Task: estimate the DFT (r2SCAN) result for diaspore (AlO(OH)).
Answer: theoretical band gap Eg 6.63 eV

Q: What does rev-vdW-DF2 give for ordered Hf0.25Zr0.25Ti0.5Ge0.5Si1.5 (space group C2)?
A: The theoretical band gap Eg is 0.00 eV.

Q: What does DFT (r2SCAN) give for Ti4N3 (space group I4/mmm)?
A: The imaginary part of the interband dielectric function at 0.5 eV is 64, the imaginary part of the interband dielectric function at 0.75 eV is 55, the imaginary part of the interband dielectric function at 1 eV is 40, the imaginary part of the interband dielectric function at 1.25 eV is 27, the imaginary part of the interband dielectric function at 1.5 eV is 29 and the imaginary part of the interband dielectric function at 2 eV is 17.

Q: What does PBEsol + SOC give for rock-salt LaTe (space group Fm-3m)?
A: The phonon energy ħω below which 50% of the resistivity ρ(77 K) arises is 8.9 meV.

Task: estimate the r²SCAN + SOC result for Hf3Co2Rh (space group P4/mmm).
Answer: magnetocrystalline anisotropy K 0.30 MJ/m³, magnetic anisotropy energy (MAE) 0.091 meV per magnetic atom, anisotropy field 2.5 T, hardness parameter κ 2.06, theoretical maximum energy product 18 kJ/m³ and spin part of the magnetisation 0.30 T

Q: What does r²SCAN+U give for the (1 0 0) surface plane of Sr2MoO4 (space group Pbca) (half a plane of O termination above Sr2MoO2, from the bulk band edges)?
A: The surface electron affinity χ is 2.60 eV.

Task: estimate the DFT (r2SCAN) result for La2AsO2 (space group I4/mmm).
Answer: imaginary part of the interband dielectric function at 3 eV 0.66 and imaginary part of the interband dielectric function at 5 eV 3.5

Task: estimate the DFT (r2SCAN) result for Ti3Co20B6 (space group Fm-3m).
Answer: distance between the nearest cobalt and boron atoms 2.07 Å and distance between the nearest titanium and cobalt atoms 2.41 Å

Q: What does DFT (r2SCAN) give for FeSi-type PdGa?
A: The electron-phonon coupling parameter λep is 0.27, the share of the total EPC constant due to the three lowest-frequency phonon branches is 21 %, the superconducting transition temperature is 0.00 K, the anisotropic superconducting transition temperature is 0.00 K, the γ (with electron-phonon mass enhancement) is 1.5 mJ/(K² mol of formula units) and the N_↑(EF) + N_↓(EF) is 0.25 per eV per atom.

Task: estimate the hybrid DFT (HSE06) result for Na2ScInCl6 (space group R3).
Answer: theoretical smallest valence-to-conduction band gap at the same k-point 3.661 eV

Task: estimate the DFT (r2SCAN) result for ScTi2Cu6 (space group R-3m).
Answer: scandium 3d density of states at the Fermi energy per eV per scandium atom 1.26, titanium 3d density of states at the Fermi energy per eV per titanium atom 1.10 and copper 3d density of states at the Fermi energy per eV per copper atom 0.11

Q: What does DFT (r2SCAN) give for Cu2(OH)3Cl (space group Pnma) (T/K = 300)?
A: The a-axis lattice thermal conductivity is 5.1 W/(m·K), the b-axis lattice thermal conductivity is 3.8 W/(m·K) and the lattice thermal conductivity κl in the c direction is 3.0 W/(m·K).

Q: What does PET-OMAD-S (machine-learned potential) give for In4SbSe3 (space group I4/mmm) (remark: without LO-TO splitting)?
A: The maximum zone-center phonon frequency (no LO-TO splitting) is 159 cm-1.

Q: What does DFT (r2SCAN) give for CaPdO(AsO4) (space group P-1)?
A: The effective electron mass at 4° to the c direction is 0.26 mₑ, the conduction-band effective mass at 15° to the b direction is 3.8 mₑ and the electron mass in a direction 7° away from the perpendicular to the b–c plane is 18 mₑ.

Task: estimate the HSE06 + SOC result for electron transport in K2LiVO4 (space group C2/m) (remark: The electrons are so heavy that they may hop rather than move in bands, which the calculation assumes).
Answer: thermopower at room temperature for a doping level of 1e+18 cm⁻³ -754 μV/K, thermopower at room temperature for a doping level of 1e+19 cm⁻³ -555 μV/K, thermopower at room temperature for a doping level of 1e+20 cm⁻³ -358 μV/K and thermopower at room temperature for a doping level of 1e+21 cm⁻³ -164 μV/K

Task: estimate the r²SCAN+rVV10 result for Cu2HgSiTe2Se2 (space group Fmm2).
Answer: barycentre of the filled part of the Te 5s band referenced to the valence band edge Ev -11.81 eV, 5p-projected electron count per Te site in the occupied bands 4.5, barycentre of the filled part of the Te 5p band referenced to the valence band edge Ev -3.31 eV, 4p-projected electron count per Se site in the occupied bands 4.7 and barycentre of the filled part of the Se 4p band referenced to the valence band edge Ev -3.78 eV